compound, space group, functional, mean E_vac for a set of vacancies [eV]
ordered Ta0.5Nb0.5Al3, "P4/mmm, #123", r²SCAN, 1.88
FeTc2Si, "Fm-3m, #225", r²SCAN, 1.83
Ho2Ta3Ge4, P21/c, r²SCAN, 2.40